Computed values

At the Ziman's formula (on r2SCAN's electron-phonon coupling, with PBEsol's spin-orbit correction) level, tetragonal Ta$_{3}$Os (P4/mmm) (spin-orbit: if heavy) shows a d ln ρ$_{e}$-ph/dT at T = 300 K (r2SCAN, SOC-corrected where applicable) of 0.362 % per K.